Na2Sb4O7 in C2/c by r2SCAN → density of states effective mass for electrons 1.8 mₑ, effective DOS N_c (T = 300 K) 5.9e+19 per cm³, energy separation between the two lowest conduction bands 0.00 eV, hole effective mass 2.1 mₑ, hole density-of-states effective mass 2.7 mₑ, N_v at 300 K 1.1e+20 per cm³
NdMoO4Br in No. 2, bromine-on-oxygen antisite defect, Wyckoff 2i, x = 0.19, y = 0.43, z = 0.7, growth conditions giving the defect its lowest formation energy by r²SCAN with HSE06 band edges (remark: further charges may be stable) → defect formation energy at the valence band maximum (q = +1) 0.11 eV, defect formation energy at the valence band maximum (q = 0) 1.77 eV
Li3NdHo2Te6 in C2/m by r²SCAN+rVV10 (remark: 4f levels left out) → energy above hull (E_hull) 3 meV atom⁻¹, theoretical density 6.07 g/cc, formation energy E_f calculated with spin–orbit coupling (SOC) -1.505 eV/atom
In0.25Ga0.75As0.625Sb0.375/Al0.5625In0.4375As (substrate: InP(001)) by HSE06 + SOC → conduction-band edge of the second layer above that of the first layer 0.331 eV, valence-band edge of the first layer above that of the second layer 0.701 eV, theoretical bandgap of the first layer 0.496 eV, theoretical bandgap of the second layer 1.53 eV
KNiUS4 in P21/m by r2SCAN → V/N 22.8 Å3/atom
Ag2HgSnTeSe3 in No. 1 by HSE06 → theoretical bandgap energy 0.57 eV
Hf3GaC in No. 63 by r2SCAN → square root of the a-axis mean-square displacement of Hf at 298 K 0.059 Å, root-mean-square displacement of hafnium atoms along b at 298 K 0.061 Å, r.m.s. amplitude of thermal vibration of Hf along the c-axis at T = 298 K 0.059 Å, square root of the a-axis mean-square displacement of Ga at 298 K 0.081 Å, root-mean-square displacement of gallium atoms along b at 298 K 0.072 Å, r.m.s. amplitude of thermal vibration of Ga along the c-axis at T = 298 K 0.067 Å
AgIn12Bi6 (0001) in No. 148, slab thickness = 9.2 Å by HSE06 → average DOS within approximately ±0.2 eV of the Fermi level 0.369 states/eV per atom
WCuNi6 in P4/mmm by PBEsol → V/N 11.0 Å3/atom
Rb3CaHg2Br9 in No. 164 by r²SCAN+rVV10 → energy above hull (E_hull) 62 meV atom⁻¹, cohesive energy 2.75 eV/atom, theoretical density 4.57 g/cc, formation energy E_f calculated with spin–orbit coupling (SOC) -1.444 eV/atom
MgZrN2 in No. 166 by LDA → theoretical bandgap energy 1.00 eV
Ag2AlBO4 in No. 7 by r2SCAN → theoretical density 6.02 g/cc, energy above the lowest-energy combination of other phases 76 meV atom⁻¹, cohesive energy 5.22 eV/atom
half-Heusler VRuSb by r2SCAN (remark: signs depend on the cell's orientation) → piezoelectric coefficient e14 -2.61 C m⁻²
HfTi2Ru in No. 71 by r2SCAN → C44 83.9 GPa, C55 78.8 GPa, C66 65.2 GPa
C6H8BaO10S2 in P-1 by r²SCAN+rVV10 → avg. Bader charge (Ba) 1.74 e, avg. Bader charge (H) 0.50 e, avg. Bader charge (C) 0.15 e, avg. Bader charge (O) -1.34 e, avg. Bader charge (S) 3.39 e
ZnVO(AsO4) in No. 62 by r2SCAN → Zn 3d orbital occupancy per atom 9.9, Zn 3d-band center vs. VBM (occupied states) -6.43 eV, V 3d orbital occupancy per atom 3.1, V 3d-band center vs. VBM (occupied states) -2.49 eV, As 4s orbital occupancy per atom 0.5, As 4s-band center vs. VBM (occupied states) -11.36 eV
CdBeTe2 in No. 26, at 300 kelvin by r²SCAN+rVV10 → percentage ratio of third-order to harmonic forces under classical thermal sampling 21, percent 4-phonon contribution to τ⁻¹ of heat-carrying phonons 13, coherence contribution to lattice thermal conductivity in percent 1
Nb3Mn3ZnSi2 in No. 190 by r²SCAN+DMFT at 600 K with a fixed double counting → spectral weight on magnetic ions normalised to the total at the poorer edge of the DMFT energy gap, assigned 0 if there is no gap or a broad band sets it 0.00 %
Co4RhPt in Cmcm by r²SCAN + SOC → total spin magnetisation (μ₀M_spin) 1.47 T
TiPdGe in No. 189 by r2SCAN → average Bader volume of Ti 10.8 Å^3, average Bader volume of Pd 18.4 Å^3, average Bader volume of Ge 17.5 Å^3
GdPt2 in No. 227 by PBEsol → EPC constant λ for minority-spin electrons 0.15, minority-spin transport electron-phonon coupling constant 0.16
Cs5TcO4Cl2 in Amm2 by r²SCAN+rVV10 → ΔE_f -1.90 eV/atom
Bi3InSe6 in P21/m by r²SCAN+rVV10 → ratio of bulk to shear moduli (K/G) 1.58, longitudinal acoustic velocity 2.81 km/s, transverse elastic wave velocity v_t 1.64 km/s, average acoustic velocity 1.82 km/s, Debye temperature (Θ_D) 178 K, lower limit of lattice thermal conductivity 0.36 W/(m K)
Sc2IrPt3Si4 in P-4m2 by r2SCAN → R(450 nm) 47 %, R(550 nm) 47 %, R(633 nm) 46 %, R(650 nm) 46 %
A15 V3Co, rhodium substituting for cobalt, 1 in every 8 substituted by PBEsol → average DOS within approximately ±0.4 eV of the Fermi level 1.028 states/eV per atom
KYb(NH2)4 in No. 15 by r2SCAN → density of states effective mass for electrons 10 mₑ, effective DOS N_c (T = 300 K) 8.3e+20 per cm³, energy separation to the next conduction band of the same spin 0.00 eV, separation between E_c↑ and E_c↓ 2.22 eV, hole effective mass 14 mₑ, hole density-of-states effective mass 8.3 mₑ
MnNi2ZnN in No. 123 by r2SCAN → lightness in the CIE L*a*b* color space 71, CIE 1976 a* coordinate 3, yellowness (b*) 3, metric chroma C*_ab 4
Sc2CoCuIn4 in No. 38 by r2SCAN → intraband plasma frequency 2.71 eV, Fermi-surface rms average of v_F 3.45 ×10⁵ m/s, product of resistivity and mean free path 25.3 ×10⁻¹⁶ Ω m², lowest plasma frequency ω_p 2.31 eV, ħω_p (max) 2.89 eV, figure of merit ρλ along the optimal transport axis 21.5 ×10⁻¹⁶ Ω m²
GaMo4Te8 in No. 216 by r²SCAN+rVV10 → N_v at 300 K 2e+20 per cm³, ΔE to next VB (same spin) 0.11 eV, energy separation between the spin-up and spin-down valence-band maxima 0.15 eV
C7H19Cl2N3OPtS in Cc by r²SCAN+rVV10 → energy above hull (E_hull) 209 meV atom⁻¹, cohesive energy 4.01 eV/atom, theoretical density 2.13 g/cc, formation energy E_f calculated with spin–orbit coupling (SOC) -0.265 eV/atom
Pb4TiO6 in No. 9 by r2SCAN → Raman shift of the strongest line 112 cm⁻¹, percent area of the most intense Raman band 16, scattering efficiency of the strongest Raman-active phonon 400 ×10⁻⁹ per cm per sr, Raman scattering efficiency dS/dΩ summed over all modes 2400 ×10⁻⁹ per cm per sr, isotropic average of the electronic dielectric tensor 5.09
Sc3Mg2Pd3 in No. 193 by PBEsol with the coupling to phonons → Sommerfeld coefficient 28.76 mJ/(mol K²)